Simulation summary

r2SCAN gives NaNd<sub>2</sub>O<sub>6</sub>Os (space group P2<sub>1</sub>/c) a paramagnetic Curie temperature θ<sub>p</sub> with 4f moments omitted of -76 K.